DFT results

| Crystal | Space group | System | Theory | Remark | Result |
|---|---|---|---|---|---|
| NiSnF6·6H2O | R-3 | - | r2SCAN+U+rVV10 | - | mean Bader basin volume V$_{Bader}$ of Ni 8.8 Å3; mean Bader basin volume V$_{Bader}$ of Sn 9.3 Å3; mean Bader basin volume V$_{Bader}$ of O 17.9 Å3; mean Bader basin volume V$_{Bader}$ of H 1.8 Å3; mean Bader basin volume V$_{Bader}$ of F 16.6 Å3 |
| CuGeP2 | I-42d | - | DFT (PBEsol) | - | lowest ω$_{opt}$(Γ) (< 0 if imaginary) 97.24 cm^-1 |
| Y2O(CN2)2 | C2/c | - | r2SCAN meta-GGA | - | single-crystal elastic constant C46 7.2 GPa |
| PbCd$_2$STe$_2$ | Imm2, #44 | - | HSE06 hybrid DFT | - | theoretical bandgap energy 1.7 eV |
| ErNiAl$_4$ intermetallic | Cmcm, #63 | - | r2SCAN meta-GGA | - | single-crystal elastic constant C11 193 GPa; single-crystal elastic constant C12 46.3 GPa; single-crystal elastic constant C13 81.1 GPa; single-crystal elastic constant C22 209 GPa; single-crystal elastic constant C23 61.8 GPa; single-crystal elastic constant C33 152 GPa |
| SrCaNBr | P$\bar{3}$m1, #164 | - | r2SCAN meta-GGA | - | lowest ω$_{opt}$(Γ) (< 0 if imaginary) 52.30 cm^-1; mean high-frequency relative permittivity 4.565; mean long-wavelength refractive index 2.137; birefringence Δn (n$_e$ − n$_o$) -0.038 |
| RuNi$_2$Cu intermetallic | P$\bar{6}$m2, #187 | biaxial ε$_∥$ = +1%, (11$\bar{2}$0) plane | MN12-L | - | mean density of states in a window of roughly ±0.2 eV centred on E$_F$ 0.893 states/eV per atom; average Fermi velocity 3.812 10⁵ m/s |
| amorphous Hf0.6Mg0.4O1.6 on monolayer MoTe2 | - | - | r2SCAN with hybrid band edges | a learned potential made the glass; this method failed its lab check | conduction-band offset ΔE$_c$ (Hf$_{0.6}$Mg$_{0.4}$O$_{1.6}$ relative to MoTe$_2$) 2.439 eV; valence-band offset ΔE$_v$ (hole barrier) 2.426 eV |